formula & symmetry & method & bulk modulus [GPa] \\
\hline
ScCoIrSi$_2$ & I$\bar{4}$m2, No. 119 & r²SCAN & 184 \\
Ga$_4$AlSb$_5$ & R3m, No. 160 & r2SCAN+rVV10 & 56 \\